Compound; Symmetry; System; Theory; AMSET peak σS² along the most favourable axis divided by σS² along the least favourable axis at equal n-type doping and 600 K; Peak dimensionless figure of merit for electron carriers at 600 K with an assumed phonon thermal conductivity κph; Deformation potential Ξ of the conduction band [eV]; High-frequency dielectric constant ε∞ used in the AMSET calculation; AMSET input static dielectric constant ε0; Effective polar-optical-phonon (POP) energy [meV]
hexagonal Ca₃(BO₃)P; No. 194; temperature: 600, carriers: electrons, doping: 19; DFT-r2SCAN; 3.7; 0.28; 2.7; 4.6; 13.3; 47